DFT results

tetragonal Lu4Ir7Ge4Si2 (I4/mmm, No. 139); PBE; volume of the unit cell 569.5 Å³; number of atoms in the cell 34
rhombohedral Ba3Er4O9 (R32, No. 155); r2SCANh; volume of the unit cell (hexagonal axes, Z = 3) 790.1 Å³
zinc-blende CoN; TM; volume of the unit cell (8 atoms) 75.29 Å³
orthorhombic Nd5Ni6In11 (Cmmm, No. 65); r²SCAN; volume of the unit cell (44 atoms) 934.6 Å³